- RhPt5Zn4 (P4/mmm): r²SCAN cell volume V 142.8 Å³, number of formula units Z 1
- Cd2Pb2SeTe3 (Pmm2): PET-MAD-S 1.6 (machine-learned potential) cell volume 242.2 Å³, number of formula units Z 1
- Ti2TaSi2 (titanium tantalum silicide) (P4/mbm): r²SCAN cell volume V 152.0 Å³, number of atoms in the cell 10
- HfVO4 (hafnium vanadium oxide) (C2/m): GGA-PBEsol unit cell volume (Z = 4) 307.0 Å³
- Rb2CaMgAs2 (rubidium calcium magnesium arsenide) (P-4m2): r²SCAN unit cell volume 190.2 Å³, number of atoms in the cell 6
- BaSrAg4Ge2Si2 (Amm2): GGA-PBEsol cell volume V 416.6 Å³, number of formula units Z 2, volume per atom 20.83 Å³
- intermetallic LaNiIn4 (Cmcm): r²SCAN unit-cell volume (24 atoms) 551.8 Å³, volume per atom 22.99 Å³
- In4B3N2As5 (R3m): r²SCAN cell volume V (hexagonal axes, 42 atoms) 738.8 Å³